{"formula": "CrCu2Pt8", "sg": "C2/m", "xc": "DFT-r2SCAN", "magnetic moment per atom [μB per atom]": 0.00}